NaBH4 in P42/nmc was studied in DFT-r2SCAN, where its main component Vzz of the EFG tensor at Na equals -0.41 ×10²¹ V/m², its EFG asymmetry parameter η at the Na site equals 0.00, its absolute value of eQV_zz/h at the sodium nucleus equals 1.03 MHz, its highest nuclear quadrupole resonance frequency of sodium equals 0.514 MHz, its main component Vzz of the EFG tensor at B equals 0.006 ×10²¹ V/m² and its EFG asymmetry parameter η at the B site equals 0.00.
LaAu11Sn in C2/m was studied in DFT-r2SCAN, where its main component Vzz of the EFG tensor at La equals 1.73 ×10²¹ V/m², its EFG asymmetry parameter η at the La site equals 0.43, its absolute value of eQV_zz/h at the lanthanum nucleus equals 8.63 MHz, its highest nuclear quadrupole resonance frequency of lanthanum equals 1.81 MHz, its main component Vzz of the EFG tensor at Sn equals 5.71 ×10²¹ V/m² and its EFG asymmetry parameter η at the Sn site equals 0.56.
KMn2Cr3Te8 in C2/m was studied in r2SCAN+rVV10, where its main component Vzz of the EFG tensor at K equals 1.06 ×10²¹ V/m², its EFG asymmetry parameter η at the K site equals 0.40, its absolute value of eQV_zz/h at the potassium nucleus equals 1.54 MHz, its highest nuclear quadrupole resonance frequency of potassium equals 0.792 MHz, its main component Vzz of the EFG tensor at Mn equals -1.38 ×10²¹ V/m² and its EFG asymmetry parameter η at the Mn site equals 0.38.
Within DFT-r2SCAN, Au2ZnGa2 in P6_3/mmc is found to have a main component Vzz of the EFG tensor at Zn of 2.88 ×10²¹ V/m², an EFG asymmetry parameter η at the Zn site of 0.00, an absolute value of eQV_zz/h at the zinc nucleus of 8.48 MHz, a highest nuclear quadrupole resonance frequency of zinc of 2.55 MHz, a main component Vzz of the EFG tensor at Ga of -1.92 ×10²¹ V/m² and an EFG asymmetry parameter η at the Ga site of 0.00.
Fe2OF3 in Imma was studied in r2SCAN+U, where its main component Vzz of the EFG tensor at O equals -4.72 ×10²¹ V/m², its EFG asymmetry parameter η at the O site equals 0.08, its absolute value of eQV_zz/h at the oxygen nucleus equals 2.92 MHz and its highest nuclear quadrupole resonance frequency of oxygen equals 0.874 MHz.
Sc3PbB in Pm-3m was studied in DFT-r2SCAN, where its main component Vzz of the EFG tensor at Sc equals -11.7 ×10²¹ V/m², its EFG asymmetry parameter η at the Sc site equals 0.00, its absolute value of eQV_zz/h at the scandium nucleus equals 62.5 MHz, its highest nuclear quadrupole resonance frequency of scandium equals 13.4 MHz, its main component Vzz of the EFG tensor at Pb equals 0.00 ×10²¹ V/m² and its main component Vzz of the EFG tensor at B equals 0.00 ×10²¹ V/m².
SrCu(TeO3)2 in C2/c was studied in r2SCAN+U, where its main component Vzz of the EFG tensor at Sr equals -2.57 ×10²¹ V/m², its EFG asymmetry parameter η at the Sr site equals 0.23, its absolute value of eQV_zz/h at the strontium nucleus equals 18.9 MHz, its highest nuclear quadrupole resonance frequency of strontium equals 3.14 MHz, its main component Vzz of the EFG tensor at Cu equals -7.67 ×10²¹ V/m² and its EFG asymmetry parameter η at the Cu site equals 0.09.
CaGd4ON4 in I4/m was studied in DFT-r2SCAN, where its main component Vzz of the EFG tensor at Ca equals 2.21 ×10²¹ V/m², its EFG asymmetry parameter η at the Ca site equals 0.00, its absolute value of eQV_zz/h at the calcium nucleus equals 2.18 MHz, its highest nuclear quadrupole resonance frequency of calcium equals 0.468 MHz, its main component Vzz of the EFG tensor at Gd equals 11.7 ×10²¹ V/m² and its EFG asymmetry parameter η at the Gd site equals 0.36.
PdPt5B3 in C2/m was studied in DFT-r2SCAN, where its main component Vzz of the EFG tensor at Pd equals -3.50 ×10²¹ V/m², its absolute value of eQV_zz/h at the palladium nucleus equals 55.9 MHz and its highest nuclear quadrupole resonance frequency of palladium equals 15.0 MHz.
Within DFT-r2SCAN, NiPt5 in Cmmm is found to have a main component Vzz of the EFG tensor at Ni of -7.46 ×10²¹ V/m², an EFG asymmetry parameter η at the Ni site of 0.34, an absolute value of eQV_zz/h at the nickel nucleus of 29.2 MHz and a highest nuclear quadrupole resonance frequency of nickel of 14.9 MHz.
Within r2SCAN+U, ZnNiPt2O6 in Cmmm is found to have a main component Vzz of the EFG tensor at Zn of 7.35 ×10²¹ V/m², an EFG asymmetry parameter η at the Zn site of 0.16, an absolute value of eQV_zz/h at the zinc nucleus of 21.7 MHz, a highest nuclear quadrupole resonance frequency of zinc of 6.47 MHz, a main component Vzz of the EFG tensor at Ni of -18.2 ×10²¹ V/m² and an EFG asymmetry parameter η at the Ni site of 0.02.
Within DFT-r2SCAN, Ni3SnSb5 in P2/m is found to have a main component Vzz of the EFG tensor at Sn of -9.82 ×10²¹ V/m² and an EFG asymmetry parameter η at the Sn site of 0.61.